Calculated properties

With r2SCAN, we obtain for Ni16Cr6Si7 G phase a bulk modulus of 187 GPa. With r2SCAN, we obtain for SnPt3Ba3 [Cmcm, No. 63] a plasma frequency of 2.77 eV, a rms Fermi velocity of 3.60 ×10⁵ m/s, a resistivity times mean free path of 26.0 ×10⁻¹⁶ Ω m², a lowest plasma frequency of 1.23 eV, a highest plasma frequency of 3.44 eV and a resistivity times mean free path along best axis of 18.1 ×10⁻¹⁶ Ω m². Calculations on Ni2SrO4 [P21/m, No. 11] (temperature: 300 K) with r²SCAN+U yield a frequency below which heat is carried (50%) of 76 cm-1 and a frequency below which heat is carried (90%) of 252 cm-1. With r2SCAN, we obtain for TiEuN2 [Pmmn, No. 59] an electrons per atom (filled shells, Eu 5d) of 1.1, a band centre from the Fermi level (filled shells, Eu 5d) of -3.50 eV, an electrons per atom (filled shells, Eu 4f) of 6.8, a band centre from the Fermi level (filled shells, Eu 4f) of -0.34 eV, an electrons per atom (filled shells, Ti 3d) of 2.3 and a band centre from the Fermi level (filled shells, Ti 3d) of -4.39 eV. With r2SCAN, we obtain for Ga2Ba2SiO7 [P21, No. 4] (remark: signs depend on the cell's orientation) a piezoelectric strain coefficient (d14) of -0.2 pC/N, a piezoelectric strain coefficient (d16) of 0.6 pC/N, a piezoelectric strain coefficient (d21) of 0.0 pC/N, a piezoelectric strain coefficient (d22) of 0.2 pC/N, a piezoelectric strain coefficient (d23) of 0.0 pC/N and a piezoelectric strain coefficient (d25) of 3.7 pC/N. Calculations on UCsS3 [Pm-3m, No. 221] with HSE06 yield a computed least direct gap of 1.54 eV. With r2SCAN, we obtain for LuSc3Mo4C8 [P-3m1] a density of 7.26 g/cm³, an energy above competing phases of 25 meV/atom, a cohesive energy of 6.66 eV/atom and a states at Fermi level of 0.63 per eV per atom. With r2SCAN, we obtain for AgPd6Fe2 [C2/m, No. 12] an elastic constant (C46) of 0.6 GPa. Calculations on Al4GaAgS8 [P-42m, No. 111] with r2SCAN yield an electrons per atom (filled shells, Ag 4d) of 9.8, a band centre from the valence band top (filled shells, Ag 4d) of -2.71 eV, an electrons per atom (filled shells, Ga 4s) of 1.0, a band centre from the valence band top (filled shells, Ga 4s) of -8.57 eV, an electrons per atom (filled shells, Ga 4p) of 1.7 and an electrons per atom (filled shells, Al 3p) of 1.6. With r2SCAN, we obtain for CuNi3Sr2Ge4 [P-4m2, No. 115] a field gradient Vzz (Sr) of 1.67 ×10²¹ V/m², a field gradient's asymmetry (Sr) of 0.34, a quadrupole coupling size (Sr) of 12.3 MHz, a highest NQR line (Sr) of 2.03 MHz, a field gradient Vzz (Cu) of 1.72 ×10²¹ V/m² and a field gradient's asymmetry (Cu) of 0.00. With r²SCAN + SOC, we obtain for SmKTe2 [R-3m, No. 166] a undoped Seebeck coefficient (a, 600 K) of 110 μV/K, a undoped Seebeck coefficient (a, 900 K) of -25 μV/K, a undoped Seebeck coefficient (c, 600 K) of -684 μV/K and a undoped Seebeck coefficient (c, 900 K) of -494 μV/K. With r2SCAN, we obtain for Ir2Sc7Te2 [Imm2, No. 44] a net magnetic moment of 0.0 μB/atom. With r²SCAN+rVV10, we obtain for Cu2Se [C2/m] a mean Bader charge (Cu) of 0.28 e and a mean Bader charge (Se) of -0.55 e. Calculations on V migration by the interstitial mechanism in In2O3 (bixbyite, charge +5) with RPA+ on HSE06's orbitals (remark: this method missed its lab check) yield a migration barrier (in all three dimensions) of 1.60 eV. Calculations on TaBiCa2O6 [C2/m, No. 12] with MACE-MPA-0+D3(BJ) (machine-learned potential) (remark: without LO-TO splitting) yield a highest zone-center phonon frequency of 737 cm-1. Calculations on TeSe2 [P1, No. 1] with r²SCAN+rVV10 yield a mean electron effective mass of 0.47 m_e. With r²SCAN + SOC, we obtain for BiCaO3 [P21/c, No. 14] (remark: The undoped crystal's own electrons and holes change the coefficient by 10 μV/K or more up to 10¹⁹ per cm³ at 900 K, and the second set's often at heavier doping and lower temperature too. Those values hang on the gap, and on giving electrons and holes the same relaxation time. r2SCAN usually makes a gap too narrow. HSE06 gives these bands a gap of 1.44 eV) a undoped Seebeck coefficient (600 K) of -227 μV/K and a undoped Seebeck coefficient (900 K) of -187 μV/K. With r²SCAN+rVV10, we obtain for CaSrTeSe [R3m, No. 160] (temperature: 300 K) a frequency below which heat is carried in 100 nm grains (50%) of 67 cm-1 and a frequency below which heat is carried in 100 nm grains (90%) of 116 cm-1. With r²SCAN+U, we obtain for RuCo2Sr3O9 [P1, No. 1] an elastic constant (C11) of 256 GPa, an elastic constant (C12) of 109 GPa, an elastic constant (C13) of 99.3 GPa, an elastic constant (C22) of 244 GPa, an elastic constant (C23) of 91.0 GPa and an elastic constant (C33) of 262 GPa. With r2SCAN, we obtain for the (010) face of LiYW2O8 (lithium yttrium double tungstate) [P2/c, No. 13] (outermost layer 4 O, subsurface Y, from the bulk band edges) a surface ionization energy of 7.8 eV. With r²SCAN with HSE06 band edges, we obtain for Sc3Si5 on a BAs(110) substrate (remark: this method failed a lab check: a barrier's change between two contacts on one III–V crystal; this method failed a lab check: a barrier's change between two nitrides or other such compounds on Si or Ge) an electron barrier of 1.51 eV and a hole barrier of 0.25 eV. With r²SCAN + SOC, we obtain for conduction electrons in GeSeS [Pmm2, No. 25] (remark: The undoped crystal's own electrons and holes change the coefficient by 10 μV/K or more up to 10¹⁹ per cm³ at 600 K and up to 10¹⁹ at 900 K, and the second set's often at heavier doping and lower temperature too. Those values hang on the gap, and on giving electrons and holes the same relaxation time. r2SCAN usually makes a gap too narrow. HSE06 gives these bands a gap of 0.92 eV) a Seebeck coefficient at 300 K (doping 1e+18 per cm³) of -352 μV/K, a Seebeck coefficient at 300 K (doping 1e+19 per cm³) of -176 μV/K, a Seebeck coefficient at 300 K (doping 1e+20 per cm³) of -82 μV/K and a Seebeck coefficient at 300 K (doping 1e+21 per cm³) of -31 μV/K. Calculations on AlGaSr3Ge2 [Imm2, No. 44] with r2SCAN yield a formation energy of -0.7 eV/atom. Calculations on AlTl2CsF6 [R-3m, No. 166] with r²SCAN shifted to the HSE06 gap yield an onset of direct absorption at 1 per μm of 5.75 eV, a computed onset above band gap of 0.00 eV, an onset of direct absorption at 10 per μm of 5.92 eV, a direct absorption at 589 nm of 0.00 per μm and an efficiency of an ideal solar cell 0.5 μm thick by direct absorption of 0.0 %.